DFT results

CoP in Fm-3m
functional: DFT-LDA
conventional cell volume (8 atoms): 93.29 Å³
volume per atom: 11.66 Å³